Q: What does DFT-HSE06 give for Sc on Si's site in amorphous Si2N2O (mean over sites) (remark: this method missed its lab check in oxides; a learned potential made the glass; only 1 of 6 sites gave a value)?
A: The unrelaxed charge transition level from E$_{VBM}$, -1 → 0 in the -1 geometry is 0.25 eV and the E$_{CBM}$ − ε$_{vert}$(-1→0) is 4.38 eV.

Task: estimate the DFT-HSE06 result for Ga incorporated on the Al site in amorphous Al$_{42.86}$O$_{42.86}$N$_{14.29}$ (mean of the individual site values) (remark: this method missed its lab check in oxides; a learned potential made the glass).
Answer: unrelaxed charge transition level from E$_{VBM}$, -1 → 0 in the -1 geometry 2.33 eV, E$_{CBM}$ − ε$_{vert}$(-1→0) 2.25 eV, unrelaxed charge transition level from E$_{VBM}$, -2 → -1 in the -2 geometry 1.12 eV and E$_{CBM}$ − ε$_{vert}$(-2→-1) 3.43 eV

Task: estimate the DFT-HSE06 result for Pd on In's site in amorphous In2O3 (mean over sites) (remark: this method missed its lab check; a learned potential made the glass; only 1 of 6 sites gave a value).
Answer: unrelaxed charge transition level from E$_{VBM}$, +1 → 0 in the +1 geometry 3.10 eV and E$_{CBM}$ − ε$_{vert}$(+1→0) -0.90 eV

Q: What does DFT-HSE06 give for interstitial Ag in amorphous W$_{25}$O$_{75}$ (mean of the individual site values) (remark: this method missed its lab check; a learned potential made the glass)?
A: The unrelaxed charge transition level from E$_{VBM}$, +2 → +1 in the +2 geometry is 2.25 eV and the E$_{CBM}$ − ε$_{vert}$(+2→+1) is 1.52 eV.

Q: What does DFT-HSE06 give for Cr incorporated on the Mg site in amorphous Ca$_{10}$Mg$_{10}$Si$_{20}$O$_{60}$ (mean of the individual site values) (remark: this method missed its lab check; a learned potential made the glass; HSE06 spreads holes too much in silica; only 3 of 6 sites gave a value; often inside a band)?
A: The unrelaxed charge transition level from E$_{VBM}$, +1 → +2 in the +1 geometry is -0.76 eV and the E$_{CBM}$ − ε$_{vert}$(+1→+2) is 6.50 eV.

Q: What does DFT-HSE06 give for Cu incorporated on the Si site in amorphous Si$_{36.36}$O$_{45.45}$N$_{18.18}$ (mean of the individual site values) (remark: this method missed its lab check in oxides; a learned potential made the glass; HSE06 spreads holes too much in silica; only 1 of 6 sites gave a value)?
A: The unrelaxed charge transition level from E$_{VBM}$, 0 → -1 in the 0 geometry is 2.27 eV, the E$_{CBM}$ − ε$_{vert}$(0→-1) is 3.68 eV, the unrelaxed charge transition level from E$_{VBM}$, -1 → 0 in the -1 geometry is 0.51 eV and the E$_{CBM}$ − ε$_{vert}$(-1→0) is 5.10 eV.

Task: estimate the DFT-HSE06 result for interstitial Ti in amorphous La$_{20}$Al$_{20}$O$_{60}$ (mean of the individual site values) (remark: this method missed its lab check; a learned potential made the glass).
Answer: unrelaxed charge transition level from E$_{VBM}$, +4 → +3 in the +4 geometry 4.27 eV, E$_{CBM}$ − ε$_{vert}$(+4→+3) 1.00 eV, unrelaxed charge transition level from E$_{VBM}$, +3 → +4 in the +3 geometry 1.15 eV, E$_{CBM}$ − ε$_{vert}$(+3→+4) 4.12 eV, unrelaxed charge transition level from E$_{VBM}$, +2 → +3 in the +2 geometry 2.13 eV and E$_{CBM}$ − ε$_{vert}$(+2→+3) 3.14 eV

Q: What does DFT-HSE06 give for V on Ta's site in amorphous Ta2O5 (mean over sites) (remark: this method missed its lab check; a learned potential made the glass)?
A: The unrelaxed charge transition level from E$_{VBM}$, +1 → 0 in the +1 geometry is 2.31 eV, the E$_{CBM}$ − ε$_{vert}$(+1→0) is 2.58 eV, the unrelaxed charge transition level from E$_{VBM}$, 0 → -1 in the 0 geometry is 3.76 eV, the E$_{CBM}$ − ε$_{vert}$(0→-1) is 1.12 eV, the unrelaxed charge transition level from E$_{VBM}$, -1 → 0 in the -1 geometry is 1.31 eV and the E$_{CBM}$ − ε$_{vert}$(-1→0) is 3.58 eV.

Task: estimate the DFT-HSE06 result for a Ru atom occupying an In site (RuIn) in In0.1429Ga0.1429Zn0.1429O0.5714 glass (mean over sites) (remark: this method missed its lab check; a learned potential made the glass).
Answer: unrelaxed charge transition level from E$_{VBM}$, 0 → +1 in the 0 geometry 1.38 eV, E$_{CBM}$ − ε$_{vert}$(0→+1) 1.31 eV, unrelaxed charge transition level from E$_{VBM}$, -1 → 0 in the -1 geometry 2.65 eV and E$_{CBM}$ − ε$_{vert}$(-1→0) 0.04 eV

Task: estimate the DFT-HSE06 result for an O vacancy defect in amorphous Sr$_{20}$Ti$_{20}$O$_{60}$ (mean of the individual site values) (remark: this method missed its lab check; a learned potential made the glass).
Answer: unrelaxed charge transition level from E$_{VBM}$, +1 → +2 in the +1 geometry 2.34 eV and E$_{CBM}$ − ε$_{vert}$(+1→+2) 2.47 eV

Task: estimate the DFT-HSE06 result for C incorporated on the Si site in amorphous Si$_{42.86}$N$_{57.14}$ (mean of the individual site values) (remark: this method missed its lab check in oxides; a learned potential made the glass).
Answer: unrelaxed charge transition level from E$_{VBM}$, -1 → 0 in the -1 geometry 1.58 eV and E$_{CBM}$ − ε$_{vert}$(-1→0) 2.65 eV

Task: estimate the DFT-HSE06 result for Cu on Zr's site in amorphous ZrO2 (mean over sites) (remark: this method missed its lab check; a learned potential made the glass).
Answer: unrelaxed charge transition level from E$_{VBM}$, -2 → -3 in the -2 geometry 4.93 eV, E$_{CBM}$ − ε$_{vert}$(-2→-3) 0.28 eV, unrelaxed charge transition level from E$_{VBM}$, -3 → -2 in the -3 geometry 2.13 eV and E$_{CBM}$ − ε$_{vert}$(-3→-2) 3.07 eV

Task: estimate the DFT-HSE06 result for interstitial H in amorphous Nb$_{28.57}$O$_{71.43}$ (mean of the individual site values) (remark: this method missed its lab check; a learned potential made the glass; only 3 of 6 sites gave a value).
Answer: unrelaxed charge transition level from E$_{VBM}$, 0 → +1 in the 0 geometry 2.91 eV and E$_{CBM}$ − ε$_{vert}$(0→+1) 1.43 eV

Task: estimate the DFT-HSE06 result for Te incorporated on the Al site in amorphous Mg$_{14.29}$Al$_{28.57}$O$_{57.14}$ (mean of the individual site values) (remark: this method missed its lab check; a learned potential made the glass).
Answer: unrelaxed charge transition level from E$_{VBM}$, +3 → +2 in the +3 geometry 3.61 eV, E$_{CBM}$ − ε$_{vert}$(+3→+2) 1.57 eV, unrelaxed charge transition level from E$_{VBM}$, +2 → +1 in the +2 geometry 2.70 eV, E$_{CBM}$ − ε$_{vert}$(+2→+1) 2.48 eV, unrelaxed charge transition level from E$_{VBM}$, 0 → +1 in the 0 geometry 1.56 eV and E$_{CBM}$ − ε$_{vert}$(0→+1) 3.61 eV

Q: What does DFT-HSE06 give for Pb incorporated on the Ti site in amorphous Ti$_{33.33}$O$_{66.67}$ (mean of the individual site values) (remark: this method missed its lab check; a learned potential made the glass)?
A: The unrelaxed charge transition level from E$_{VBM}$, +1 → 0 in the +1 geometry is 2.23 eV, the E$_{CBM}$ − ε$_{vert}$(+1→0) is 2.02 eV, the unrelaxed charge transition level from E$_{VBM}$, 0 → -1 in the 0 geometry is 3.98 eV, the E$_{CBM}$ − ε$_{vert}$(0→-1) is 0.26 eV, the unrelaxed charge transition level from E$_{VBM}$, -1 → 0 in the -1 geometry is 1.41 eV and the E$_{CBM}$ − ε$_{vert}$(-1→0) is 2.83 eV.

Q: What does DFT-HSE06 give for S incorporated on the O site in amorphous Ge$_{33.33}$O$_{66.67}$ (mean of the individual site values) (remark: this method missed its lab check; a learned potential made the glass; only 1 of 6 sites gave a value)?
A: The unrelaxed charge transition level from E$_{VBM}$, +1 → +2 in the +1 geometry is -0.89 eV and the E$_{CBM}$ − ε$_{vert}$(+1→+2) is 6.20 eV.

Task: estimate the DFT-HSE06 result for electrons trapped by the film itself in amorphous Ga$_{40}$O$_{60}$ (mean of the individual site values) (remark: this method missed its lab check; a learned potential made the glass; only 1 of 6 sites gave a value).
Answer: unrelaxed charge transition level from E$_{VBM}$, -1 → 0 in the -1 geometry 2.41 eV, E$_{CBM}$ − ε$_{vert}$(-1→0) 1.26 eV, unrelaxed charge transition level from E$_{VBM}$, -1 → -2 in the -1 geometry 4.66 eV and E$_{CBM}$ − ε$_{vert}$(-1→-2) -0.98 eV

Task: estimate the DFT-HSE06 result for Nb on Hf's site in amorphous Hf2Si2O5N2 (mean over sites) (remark: this method missed its lab check in oxides; a learned potential made the glass; only 2 of 6 sites gave a value).
Answer: unrelaxed charge transition level from E$_{VBM}$, 0 → -1 in the 0 geometry 4.52 eV and E$_{CBM}$ − ε$_{vert}$(0→-1) 0.11 eV